## KTcO(PO4) in C2/c, No. 15
r²SCAN results
unit cell volume: 400.3 Å³
number of formula units Z: 4

## Sn3PbSi4C5Ge3 in Pm, No. 6
PBEsol results
unit-cell volume: 275.6 Å³
number of formula units Z: 1

## SrCaTi2O6 in Fm-3m, No. 225
PBEsol results
cell volume: 463.1 Å³
number of formula units Z: 4
volume per atom: 11.58 Å³

## CoNiAl2 in P2_1, No. 4
MEAM (force field) results
unit-cell volume: 99.71 Å³
number of formula units Z: 2
volume per atom: 12.46 Å³

## ZrOSe in P4/nmm, No. 129
LDA results
unit cell volume (Z = 2): 85.20 Å³

## Ag3NiIn2 in Pm, No. 6
HISS results
remark: doubtful: it relaxed to a cell whose proportions differ from the given one's by over 8%
conventional cell volume: 105.1 Å³
number of atoms in the cell: 6
volume per atom: 17.52 Å³

## RbYMnWO6 in P2_1, No. 4
r2SCAN+U results
unit cell volume: 283.2 Å³
number of formula units Z: 2

## ScNb2B4 in Immm, No. 71
optB88-vdW results
cell volume V (14 atoms): 151.0 Å³